Calculated properties

According to PET-MAD-S 1.6 (machine-learned potential), Sr3AsFBr2 (P4/mmm) has a stiffness matrix element C44 of 13.61 GPa, a νH of 0.232, an aggregate compressional wave velocity VP of 4.001 km/s, an isotropic aggregate VS of 2.365 km/s and a Debye characteristic temperature from elastic data of 244.3 K.
According to MACE-MPA-0 (machine-learned potential), CaRh2GaGe (I4mm) has a stiffness matrix element C44 of 36.93 GPa, a νH of 0.287, an aggregate compressional wave velocity VP of 4.347 km/s, an isotropic aggregate VS of 2.374 km/s and a Debye characteristic temperature from elastic data of 297.6 K.
At the HSE12 level, LaYGaZn (F-43m) shows a stiffness matrix element C44 of 53.54 GPa, a νH of 0.224, an aggregate compressional wave velocity VP of 4.331 km/s, an isotropic aggregate VS of 2.583 km/s and a Debye characteristic temperature from elastic data of 291.2 K.
At the MACE-MPA-0+D3(BJ) (machine-learned potential) level, BaHfAs2O8 (P-3m1) shows a stiffness matrix element C44 of 38.41 GPa, a νH of 0.267, an aggregate compressional wave velocity VP of 4.754 km/s, an isotropic aggregate VS of 2.681 km/s and a Debye characteristic temperature from elastic data of 348.8 K.
At the SevenNet-l3i5 (machine-learned potential) level, YTlGeCl6 (P312) shows a stiffness matrix element C44 of 5.10 GPa, a νH of 0.429, an aggregate compressional wave velocity VP of 2.437 km/s, an isotropic aggregate VS of 0.859 km/s and a Debye characteristic temperature from elastic data of 90.87 K.
At the PET-OMat-S (machine-learned potential) level, TaV2CrN4 (R3m) shows a stiffness matrix element C44 of 145.9 GPa, a νH of 0.314, an aggregate compressional wave velocity VP of 6.840 km/s, an isotropic aggregate VS of 3.561 km/s and a Debye characteristic temperature from elastic data of 563.7 K.
At the PET-OMat-S (machine-learned potential) level, Ta5C3As2 (R-3m) shows a stiffness matrix element C44 of 169.5 GPa, a νH of 0.258, an aggregate compressional wave velocity VP of 5.524 km/s, an isotropic aggregate VS of 3.154 km/s and a Debye characteristic temperature from elastic data of 435.9 K.
At the SevenNet-0 (machine-learned potential) level, RbClF (I4/mmm) shows a stiffness matrix element C44 of 2.57 GPa, a νH of 0.345, an aggregate compressional wave velocity VP of 3.006 km/s, an isotropic aggregate VS of 1.463 km/s and a Debye characteristic temperature from elastic data of 164.4 K.